Calculations on Y6ZnGeN8 [P-42m] with r²SCAN+D3(BJ) yield a volume of the conventional unit cell (Z = 1) of 260.7 Å³.
Calculations on KLaSn2O6 [Imm2] with BEEF-vdW yield a conventional cell volume (20 atoms) of 279.0 Å³.
Calculations on Pb₂TiSnO₆ [I4/m, #87] with DFT (LDA) yield a unit-cell volume of 248.5 Å³, a number of atoms in the cell of 20 and a volume per atom of 12.42 Å³.
Calculations on ThSi2-type barium digermanide with PET-OMAD-S (machine-learned potential) yield a cell volume V of 326.1 Å³ and a number of atoms in the cell of 12.
Calculations on YUO4 [P4/mmm] with DFT-r2SCAN yield a unit cell volume of 75.84 Å³ and a number of formula units Z of 1.
With r²SCAN+rVV10, we obtain for Cs2SnCl4 [I4/mmm] a volume of the conventional unit cell of 518.3 Å³, a number of atoms in the cell of 14 and a volume per atom of 37.02 Å³.
Calculations on RbTlI₂ [R-3m, #166] with DFT-PBEsol (remark: doubtful: it relaxed to a cell whose proportions differ from the given one's by over 8%) yield a unit cell volume (hexagonal axes) of 536.3 Å³ and a number of formula units Z of 3.
Calculations on Li₂TaNbO₆ [P4mm, #99] with DFT-r2SCAN yield a volume of the conventional unit cell of 124.3 Å³ and a number of formula units Z of 1.
Calculations on ZrHf3N4 [Pm-3m] with PET-OMAD-S (machine-learned potential) yield a volume of the unit cell of 91.73 Å³ and a number of atoms in the cell of 8.
Calculations on PdZnPb2O6 [R3] with SevenNet-0 (machine-learned potential) yield a cell volume V (hexagonal axes, Z = 3) of 391.6 Å³.
With BEEF-vdW, we obtain for Ge₂C [P4₂/ncm, #138] a volume of the unit cell (12 atoms) of 198.5 Å³.
With DFT-r2SCAN, we obtain for ferrous sulfide (FeS) [P6₃/mmc, #194] a unit cell volume of 48.97 Å³ and a number of formula units Z of 2.
With r²SCAN+rVV10, we obtain for Zn₃Bi [P-3, #147] a unit cell volume (Z = 2) of 167.2 Å³ and a volume per atom of 20.90 Å³.
With DFT-PBEsol, we obtain for Na₃Cl₂Br [I4/mmm, #139] a unit-cell volume (12 atoms) of 279.5 Å³.
With r²SCAN+D3(BJ), we obtain for In₅PAs₄ [I-4m2, #119] a conventional cell volume of 550.6 Å³ and a number of formula units Z of 2.
With DFT-PBE, we obtain for Ag₃Fe [Fm-3m, #225] a volume of the conventional unit cell of 266.9 Å³ and a number of formula units Z of 4.
Calculations on Zr3Pd4P4 [I-42m] with DFT-PBEsol yield a conventional cell volume (22 atoms) of 371.3 Å³.
With DFT-r2SCAN, we obtain for NaCaHO [Pm] a unit cell volume of 1102 Å³, a number of formula units Z of 20 and a volume per atom of 13.78 Å³.
With DFT-r2SCAN, we obtain for AuAlWO6 [C2/m] a conventional cell volume of 460.1 Å³ and a number of atoms in the cell of 36.
With DFT-r2SCAN, we obtain for Li₂PbBi [Fm-3m, #225] a cell volume V (16 atoms) of 368.2 Å³.
With SevenNet-l3i5+D3(BJ) (machine-learned potential), we obtain for BiSbNb₂O₈ [P-1, #2] a conventional cell volume (24 atoms) of 330.8 Å³ and a volume per atom of 13.78 Å³.
Calculations on Y3O [R-3c] with PET-OMAD-S (machine-learned potential) yield a volume of the conventional unit cell (hexagonal axes, 24 atoms) of 533.4 Å³ and a volume per atom of 22.23 Å³.
With r²SCAN+rVV10, we obtain for HfSn₃O₅ [P2₁/c, #14] a conventional cell volume (Z = 8) of 1097 Å³.
Calculations on ThCu2Ge2 [C2/m] with DFT-r2SCAN yield a unit cell volume (Z = 2) of 175.7 Å³ and a volume per atom of 17.57 Å³.